DFT results

At the derived from harmonic phonons (r2SCAN+U, with PBEsol+U's Born charges) level, TlMnF4·H2O (space group C2/c) shows a harmonic volumetric phonon heat capacity ρc_v at 298 K calculated with r²SCAN+U of 2.39 MJ/(m³·K).